Within PBEsol, silicon dioxide (I-42d) (+3% uniaxial strain along [110]) is found to have an energy relative to the unstrained cell of 2.044 meV/atom and a uniaxial stress, positive in tension of 1.449 GPa.